DFT results

LaRh6Sn3Si (space group P-6m2) was studied in DFT-r2SCAN, where its interband contribution to ε2 at 0.5 eV equals 40, its interband contribution to ε2 at 0.75 eV equals 39, its interband contribution to ε2 at 1 eV equals 40, its interband contribution to ε2 at 1.25 eV equals 27, its interband contribution to ε2 at 1.5 eV equals 28 and its interband contribution to ε2 at 2 eV equals 20.